{"formula": "La4IrTe3", "sg": "Cmmm", "xc": "r2SCAN+rVV10", "density of states at the Fermi energy [per eV per atom]": 0.78}
{"formula": "Y3PdN", "sg": "Cmcm", "xc": "r²SCAN", "density of states at the Fermi energy [per eV per atom]": 0.59}
{"formula": "BaSr2Cu3O6", "sg": "P4/mmm", "xc": "r2SCAN+U", "density of states at the Fermi energy [per eV per atom]": 0.45}
{"formula": "Sc2Mn5B4", "sg": "Fmmm", "xc": "r²SCAN", "density of states at the Fermi energy [per eV per atom]": 0.40}
{"formula": "MnCrTe4", "sg": "P2/m", "xc": "r2SCAN+rVV10", "density of states at the Fermi energy [per eV per atom]": 0.32}
{"formula": "ScMgZrIn", "sg": "Pmmm", "xc": "r²SCAN", "density of states at the Fermi energy [per eV per atom]": 0.47}
{"formula": "Ti9Fe2Ru18B8", "sg": "P4/mbm", "xc": "r²SCAN", "density of states at the Fermi energy [per eV per atom]": 0.28}
{"formula": "Sc2CoAuC", "sg": "P4/mmm", "xc": "r²SCAN", "density of states at the Fermi energy [per eV per atom]": 0.41}
{"formula": "Ca2Ag2Au", "sg": "C2/m", "xc": "r²SCAN", "density of states at the Fermi energy [per eV per atom]": 0.40}
{"formula": "Ba3Ag2P4", "sg": "C2/m", "xc": "r2SCAN+rVV10", "density of states at the Fermi energy [per eV per atom]": 0.36}
{"formula": "Ta4VMo", "sg": "P4/mmm", "xc": "r²SCAN", "density of states at the Fermi energy [per eV per atom]": 1.02}
{"formula": "NiPd3Pt4", "sg": "C2/m", "xc": "r²SCAN", "density of states at the Fermi energy [per eV per atom]": 1.26}
{"formula": "Ir3In7", "sg": "Im-3m", "xc": "r²SCAN", "density of states at the Fermi energy [per eV per atom]": 0.40}
{"formula": "Nb5Mo4Cu", "sg": "P4/mmm", "xc": "r²SCAN", "density of states at the Fermi energy [per eV per atom]": 0.75}
{"formula": "CsFeUSe3", "sg": "Cmcm", "xc": "r2SCAN+rVV10", "density of states at the Fermi energy [per eV per atom]": 0.35}
{"formula": "Hf3Zr3IrSb2", "sg": "P-62m", "xc": "r²SCAN", "density of states at the Fermi energy [per eV per atom]": 0.60}
{"formula": "Hg5Sb2Br5", "sg": "P-1", "xc": "r2SCAN+rVV10", "density of states at the Fermi energy [per eV per atom]": 0.12}
{"formula": "NiPdB", "sg": "P2_1/m", "xc": "r²SCAN", "density of states at the Fermi energy [per eV per atom]": 0.45}
{"formula": "PuRu3C", "sg": "Pm-3m", "xc": "r²SCAN", "density of states at the Fermi energy [per eV per atom]": 0.43}
{"formula": "ZrTi2C2", "sg": "R-3m", "xc": "r²SCAN", "density of states at the Fermi energy [per eV per atom]": 0.58}
{"formula": "V2CrRh5", "sg": "Pbam", "xc": "r²SCAN", "density of states at the Fermi energy [per eV per atom]": 0.53}
{"formula": "Sc5CP2", "sg": "Pbam", "xc": "r²SCAN", "density of states at the Fermi energy [per eV per atom]": 0.58}
{"formula": "TiCr2B4", "sg": "Immm", "xc": "r²SCAN", "density of states at the Fermi energy [per eV per atom]": 0.50}
{"formula": "Sc5Co2In2Ga", "sg": "P4/mbm", "xc": "r²SCAN", "density of states at the Fermi energy [per eV per atom]": 0.57}